First-principles data

* PbThF8 (P-1), gap: HSE06, wavelength: 589, thickness: 500: an independent-particle absorption spectrum with spin-orbit coupling (PBE, with HSE06's shift) calculated height of the onset of absorption above the band gap with spin-orbit coupling 0.08 eV, spread of the onset of absorption between polarisations with spin-orbit coupling 0.14 eV, absorption coefficient at 589 nm with spin-orbit coupling 0.00 per μm, limiting solar efficiency of a film 500 nm thick with spin-orbit coupling 0.0 %, refractive index at 589 nm with spin-orbit coupling 1.71, birefringence at 589 nm with spin-orbit coupling 0.025